Calculated properties

Q: What does r2SCAN give for Ca2MnPd7P3 (No. 119) (remark: the magnetic order is undecided)?
A: The net moment per formula unit is 0.00 μB.

Q: What does r2SCAN give for TiReFeAl (F-43m)?
A: The net moment per formula unit is 0.00 μB.

Q: What does r2SCAN give for VCr3Ru4Pt3Be3 (No. 25) (remark: the magnetic order is undecided)?
A: The net moment per formula unit is 2.27 μB.

Q: What does r2SCAN+U give for dolomite-type CaSn(BO3)2?
A: The net moment per formula unit is 0.00 μB.

Task: estimate the PBEsol result for RuSn4 (No. 68).
Answer: net moment per formula unit 0.00 μB

Q: What does HSE06 give for Mg2Y4MnCrB2 (I4/mmm) (remark: another spin order may be lower)?
A: The net moment per formula unit is 4.71 μB.

Task: estimate the BEEF-vdW result for LaN (No. 160).
Answer: net moment per formula unit 0.00 μB

Q: What does r2SCAN give for SrLaRh2O6 (No. 31)?
A: The net moment per formula unit is 1.0 μB.

Q: What does PBE give for Ti2Fe3Zn2 (No. 191)?
A: The net moment per formula unit is 2.5 μB.

Task: estimate the r2SCAN+rVV10 result for KZr2Se4 (P21/m).
Answer: net moment per formula unit 0.00 μB

Q: What does PBE+U give for SrCo2Ge2O8 (No. 1) (remark: another spin order may be lower)?
A: The net moment per formula unit is 8.00 μB.

Task: estimate the LDA result for Au3Fe (No. 12) (remark: another spin order may be lower).
Answer: net moment per formula unit 3.09 μB